First-principles data

Rb2GeF4 [Cmcm] by r2SCAN shifted to the HSE06 gap → refractive index at 589 nm (along a) 1.53, refractive index at 589 nm (along b) 1.51, refractive index at 589 nm (along c) 1.67
ordered Sn0.5Ge0.5Te [R3m, no. 160], In on the Sn site by r2SCAN+rVV10 with HSE06 band edges → transition level above valence band (0/-1) 0.01 eV, transition level below conduction band (0/-1) 0.27 eV
Mn3MoTiZr [P6_3mc, no. 186] by r2SCAN meta-GGA → shear modulus 68 GPa, Young's modulus 169 GPa
Y2RhPd3Ga4 [P-4m2] by r2SCAN meta-GGA → resistivity times mean free path along worst axis 19.3 ×10⁻¹⁶ Ω m²
TcAg2F6 [P4_2/mnm, no. 136] by r2SCAN meta-GGA → nearest neighbours (Tc–F) 1.94 Å, nearest neighbours (Ag–F) 2.39 Å
SnZnCu2Se4 [I-42m, no. 121], Te on the Cu site, 1 of 8 replaced by DFT (PBEsol) → substitution energy 1.89 eV
ordered CaSi0.5Ge0.5O3 [R-3m, no. 166], 2/2 SL by MACE-MPA-0 (machine-learned potential) → volume 10.1 Å³/atom
LaSr2NaS4 [P2/m, no. 10] by r2SCAN+rVV10 shifted to the HSE06 gap → refractive index at long wavelengths 2.17, electronic permittivity 4.69, refractive index at 589 nm 2.27, birefringence at long wavelengths 0.069, birefringence at 589 nm 0.083, onset of direct absorption at 1 per μm 3.42 eV
Rh6WTi [P4/mmm, no. 123] by r2SCAN meta-GGA → unscreened plasma energy of free electrons 5.52 eV, lowest plasmon 9.65 eV, sunlight absorbed by an opaque piece 33 %, daylight through a 10 nm film 7 %, width of hyperbolic range 0.00 eV, mean interband ε2 from 800 to 2500 nm 41
Bi3PbBa4O12 [P-1, no. 2] by r2SCAN meta-GGA → formation energy -1.97 eV/atom
B1 KF(100) on top of orthorhombic LaGaO3(100) by r2SCAN+rVV10 → work of separation 0.601 J/m², shortest distance across 2.38 Å, interface dipole -2.00 eV
LaScAg [P4/nmm] by r2SCAN meta-GGA → plasma frequency 3.24 eV, rms Fermi velocity 3.41 ×10⁵ m/s, resistivity times mean free path 16.8 ×10⁻¹⁶ Ω m², lowest plasma frequency 2.91 eV, highest plasma frequency 3.83 eV, resistivity times mean free path along best axis 13.1 ×10⁻¹⁶ Ω m²
(001)-oriented SnPd5P surface [P4/mmm, no. 123], PdSn-terminated, with 2 Pd beneath by r2SCAN meta-GGA → work function 4.42 eV
Fm-3m Al(111) on P21/m ZrS3(001) by r2SCAN+rVV10 (remark: this method failed a lab check: work of separation) → work of separation 0.688 J/m²
single-layer MoSi2N4 supported on VTe2 by r2SCAN+rVV10 with HSE06 band edges (remark: this method failed a lab check: a barrier's change between two contacts, against spectra) → electron barrier 1.06 eV, hole barrier 1.31 eV
Sc2Pd2Zn3 [C2/m] by r2SCAN meta-GGA → elastic constant (C46) 0.6 GPa
Cu4MgSi2 [R-3m, no. 166] by r2SCAN meta-GGA → resistivity times mean free path along worst axis 10.6 ×10⁻¹⁶ Ω m²
Y6MnSn2S14 [P3], at 600 K by r2SCAN meta-GGA → frequency below which heat is carried in 100 nm grains (50%) 38 cm-1, frequency below which heat is carried in 100 nm grains (90%) 123 cm-1
MoHoB4 [Pbam, no. 55], Ho vacancy, at the chemical potential limit most favorable to the defect by r2SCAN with HSE06 band edges (remark: further charges may be stable) → formation energy with Fermi level in mid gap 4.10 eV
HfNiRhAl [F-43m] by r2SCAN meta-GGA → interband ε2 (0.5 eV) 160, interband ε2 (0.75 eV) 53, interband ε2 (1 eV) 38, interband ε2 (1.25 eV) 22, interband ε2 (1.5 eV) 15, interband ε2 (2 eV) 10
Ga2PdRu [P4/mmm, no. 123] by r2SCAN meta-GGA → resistivity times mean free path along worst axis 14.2 ×10⁻¹⁶ Ω m²
TiW3Fe8 [P3m1] by r2SCAN meta-GGA → elastic constant (C11) 357 GPa, elastic constant (C12) 131 GPa, elastic constant (C13) 118 GPa, elastic constant (C33) 351 GPa, elastic constant (C44) 95.1 GPa, elastic constant (C14) 5.1 GPa
Pb2ZnBeAs4 [P1, no. 1] by r2SCAN meta-GGA → energy relative to the I-42m order 16.29 meV/atom
Ag(111) on NaTaO3(120) (orthorhombic perovskite structure) by r2SCAN+rVV10 (remark: this method failed a lab check: a work of adhesion's change between two substrates) → work of separation 0.440 J/m², work of adhesion (at most twice the metal's surface energy) 0.440 J/m², contact angle 130 degrees
K2SrOsO6 [Fm-3m] by DFT (PBEsol) (remark: doubtful) → hole mass (harmonic mean over directions) 2.723 m_e
NpSr4N5 [I4, no. 79] by r2SCAN shifted to the HSE06 gap + spin-orbit coupling → calculated onset above band gap 0.23 eV, onset of direct absorption at 10 per μm 3.15 eV, direct absorption at 589 nm 0.00 per μm, efficiency of an ideal solar cell 0.5 μm thick by direct absorption 14.9 %
W4SbN71 [P1, no. 1], spin-restricted by HSE06+D3 → volume 14.7 Å³/atom
AcNdK2O4 [P2/m, no. 10] by r2SCAN meta-GGA → formation energy -2.79 eV/atom
Y4CO [P2/m, no. 10] by r2SCAN+rVV10 → electrons outside the atoms per formula unit 0.25
(101)-oriented ordered AgIn0.5Al0.5Se2 surface [I-4, no. 82], Se-terminated, with Al, Se and In beneath, from the bulk band edges by r2SCAN+rVV10 → surface electron affinity 4.89 eV
wakefieldite (VYO4), Y 3d core level, reference: yttrium, in space group 194 by r2SCAN meta-GGA → binding energy from the valence band top 155.05 eV, binding energy shift -0.75 eV, initial state part of the shift -3.20 eV, screening part of the shift 2.45 eV
Au2YGe2 [I4/mmm, no. 139], 9 GPa by HSE06 hybrid DFT → calculated band gap 0.00 eV